DFT results

Compound  Space group  Case  Theory  Remark  Result
NaHSe (sodium hydrogen selenide)  P2_1/m, #11  -  PBEsol  -  lattice constant a 3.948 Å; lattice constant b 4.754 Å; lattice constant c 6.089 Å; density 3.033 g/cm³; mean distance to the nearest neighbour 1.879 Å; β of the conventional cell 99.42 °
Al11O15N  P1, #1  N monovacancy, in the growth regime where the defect forms most readily  r2SCAN with HSE06 band edges  further charges may be stable  formation energy with Fermi level at valence band top (charge +3) -5.53 eV; formation energy with Fermi level at valence band top (charge +2) -3.83 eV; formation energy with Fermi level at valence band top (charge +1) -2.12 eV; formation energy with Fermi level at valence band top (charge 0) 3.19 eV; formation energy with Fermi level at valence band top (charge -1) 9.06 eV
HgMg2  Pnma, #62  -  r2SCAN  -  nearest neighbours (Mg–Hg) 2.86 Å
Zn2Cd2TeSe3(1 1 -1) surface  C2, #5  Se-terminated, with CdZn beneath, from the bulk band edges  r2SCAN+rVV10  -  surface ionization energy 5.82 eV